zinc-blende AlAs in F-43m, -1% biaxial strain in the (111) plane | DFT (PBEsol) | lattice constant a: 5.654 Å | crystal density: 3.746 g/cm³ | ⟨dNN⟩: 2.445 Å | minimum distance from As to its nearest neighbors: 2.445 Å | longest As–neighbour distance in the first coordination sphere: 2.458 Å | lattice strain perpendicular to the (111) planes: 0.550 %; vs observed: unstrained AlAs (F-43m): density = 3.73 g/cm³ (300 K); unstrained AlAs (zincblende, F-43m): a = 5.66 Å (291 K)